DFT results

crystal; space group; system; theory; result
LaSc3Co; Pm-3m; -; r2SCAN; "ε2 at 3 eV excluding the intraband (Drude) term 12; ε2 at 5 eV excluding the intraband (Drude) term 5.2"
Mn8O10Cl3; No. 1; -; r2SCAN+U shifted to the HSE06 gap; "theoretical absorption edge offset above Eg 0.01 eV; lowest photon energy with direct absorption coefficient α_dir ≥ 10 μm⁻¹ 3.63 eV; optical absorption coefficient for vertical transitions at a wavelength of 589 nm 0.00 per μm; ideal PCE at 0.5 μm absorber thickness (direct transitions only) 9.7 %"
Sr-Rh-Cu compound Sr2Rh2Cu15; No. 166; -; r2SCAN; interband ε2 averaged over 800–2500 nm 48
lanthanum tin antimonide LaSnSb2; No. 123; -; r2SCAN+rVV10; "La 5d orbital occupancy per atom 2.2; La 4f orbital occupancy per atom 0.3; occupied La 4f band centre relative to EF -1.17 eV; Sn 5s orbital occupancy per atom 1.6; occupied Sn 5s band centre relative to EF -6.75 eV; Sn 5p orbital occupancy per atom 2.3"
C8H12Br4Se; No. 2; -; r2SCAN+rVV10; "hole effective mass at 4 degrees from the direction perpendicular to the ab plane 6.7 m₀; hole effective mass at 13° from [110] 14 m₀; hole effective mass at 9° from [1−10] 24 m₀"
CuRhSnSe4; Imma; -; r2SCAN; "pressure coefficient of the band gap dE_g/dP 0.7 meV/GPa; theoretical change in band gap per unit volumetric strain -0.06 eV; theoretical direct band gap deformation potential ∂Eg,dir/∂ln V -0.63 eV; K 79.3 GPa"
rubidium sodium indium bromide Rb2NaIn3Br6; No. 12; -; r2SCAN+rVV10; "effective electron mass at 4° to the a direction 0.39 m₀; electron effective mass along the b axis 0.42 m₀; effective electron mass at 4° to the ab-plane normal 0.68 m₀"
Fe4Ni5; I4/m; at 5 GPa; PBEsol; theoretical band-gap energy 0.00 eV